Calculated properties

| compound | space group | case | measured | theory | remark | result |
|---|---|---|---|---|---|---|
| D019 SnFe<sub>3</sub> | P6<sub>3</sub>/mmc, no. 194 | +1% uniaxial strain along [1-100], other dimensions held | unstrained SnFe3 (D0_19, P63/mmc): ordered moment 2.27 μB (for Fe, 77 K) | PBEsol | - | density of states N(E) averaged over approximately E<sub>F</sub> ± 0.2 eV 0.649 states/eV per atom; spin polarisation in the vicinity of the Fermi level -4.87 %; largest local spin magnetic moment μ<sub>spin</sub> 2.265 Bohr magnetons; strain-induced change in total energy 0.871 meV per atom; σ (uniaxial, tension positive) 1.976 GPa |
| Ca6Pd5Ag | Cmmm | (010) surface, 14.9 Å film | - | r2SCAN+SOC | doubtful | density of states N(E) averaged over approximately E<sub>F</sub> ± 0.2 eV 0.318 states/eV per atom |
| tantalum silicide (TaSi) | Immm, no. 71 | - | - | MS2 | - | density of states N(E) averaged over approximately E<sub>F</sub> ± 0.2 eV 0.210 states/eV per atom; mean Fermi velocity ⟨v<sub>F</sub>⟩ 3.879 10⁵ m/s |
| Ti3Mo4 | I4/mmm | -1.6% biaxial strain in the (001) plane | - | PBEsol | - | density of states N(E) averaged over approximately E<sub>F</sub> ± 0.2 eV 1.040 states/eV per atom; strain-induced change in total energy 8.866 meV per atom; mean in-plane stress (negative in compression) -5.853 GPa |